DFT results

Q: What does r²SCAN+D4 give for As8Te3 (space group #166)?
A: The D_calc is 6.03 g/cm3, the formation energy with respect to competing phases is 48 meV/atom and the DOS at E_F is 0.08 per eV per atom.

Task: estimate the r²SCAN+rVV10 result for amorphous SnGaGeOx (Sn:Ga:Ge = 73:18:9) (remark: a learned potential made the glass).
Answer: material density 6.231 g/cm3, modulus of elasticity 114.158 GPa, mean cation coordination number 5.591, average nearest-neighbor bond length 2.025 angstrom and energy of formation -1.756 eV per atom

Task: estimate the r²SCAN+rVV10 result for amorphous As–Te–S (5 at.% As, 50 at.% Te and 45 at.% S) (remark: a learned potential made the glass).
Answer: material density 4.35 g/cm3

Q: What does r2SCAN give for ZrSn2CuN (space group P4/mmm)?
A: The D_calc is 7.227 g/cm3, the average nearest-neighbor distance is 2.425 angstrom, the a is 4.661 angstrom, the cell length c is 4.296 angstrom and the avg. NN distance at the Sn site (2 neighbors) is 2.331 angstrom.

Task: estimate the r2SCAN result for Sc3WN5 (space group #166).
Answer: D_calc 5.67 g/cm3 and energy of cohesion 6.44 eV per atom

Q: What does r2SCAN give for Ti2SiC MAX phase (no spin)?
A: The D_calc is 4.39 g/cm3, the energy of cohesion is 6.27 eV per atom and the DOS at E_F is 0.358 per eV per atom.

Q: What does r²SCAN+rVV10 give for Cu2FeGaTe4 (space group #115)?
A: The D_calc is 6.00 g/cm3, the formation energy with respect to competing phases is 46 meV/atom and the energy of cohesion is 3.44 eV per atom.

Task: estimate the r²SCAN+rVV10 result for amorphous HfTaYOx (Hf:Ta:Y = 55:34:11) (remark: a learned potential made the glass).
Answer: material density 8.618 g/cm3, modulus of elasticity 138.352 GPa, mean cation coordination number 6.309, average nearest-neighbor bond length 2.092 angstrom and energy of formation -3.499 eV per atom